First-principles data

At the r2SCAN level, the (001) surface of WNi9Zn2 [I4/mmm] (remark: on the Ni side of (001), next to Ni and W) shows a DFT-r2SCAN reaction barrier for N2 dissociation starting from the free molecule and clean surface of 1.50 eV, a ΔE‡_diss(N2*, r²SCAN) of 2.18 eV, a r²SCAN transition state energy for dissociative chemisorption of N2 of 1.500 eV and an adsorption energy ΔE_ads of N2 dissociated into neighboring fragments, calculated with r2SCAN of -0.52 eV.
According to r2SCAN, CuTaS2 [#194] has a R(450 nm) of 26 %, a R(550 nm) of 43 %, a R(633 nm) of 43 % and a R(650 nm) of 42 %.
According to r2SCAN+U, K2Fe2O(AsO4)2 [#62] has an electron effective mass for density of states calculations of 4.7 mₑ, an effective DOS Nc (T = 300 K) of 2.5e+20 per cm³, a gap to the next-higher conduction band in the same spin channel of 0.07 eV, a hole mass of 2.7 mₑ, a mdh* of 3.4 mₑ and a NV (300 K) of 1.6e+20 per cm³.
At the r2SCAN+rVV10 level, amorphous Zr76Hf12Ti12 oxide (remark: a learned potential made the glass) shows a high-frequency dielectric constant of 4.92 and a relative permittivity εr (static) of 24.9.
At the PBEsol level, GaSbO4 [#12] (strained +1.5% in shear between [010] and [001]) shows an effective mass of electrons of 0.22 mₑ.
At the r2SCAN+U level, La4NiCo3O12 [#2] shows a hole mass mh at 7 degrees from [110] of 0.42 mₑ, a m* of holes at 5° from the normal to (001) of 0.65 mₑ and a hole mass mh at 5 degrees from [1−10] of 4.6 mₑ.
According to r2SCAN, TaMn11Ga3Sn [#221] has a ρ of 7.60 g/cm3, a ΔE vs. competing phases of 25 meV/atom, a cohesive energy of the solid of 3.58 eV atom⁻¹ and a N(EF) of 0.48 per eV per atom.
At the r2SCAN level, Sc12Fe6Sb [#204] shows a site-projected magnetic moment of Sc of -0.20 Bohr magnetons and a site-projected magnetic moment of Fe of 2.00 Bohr magnetons.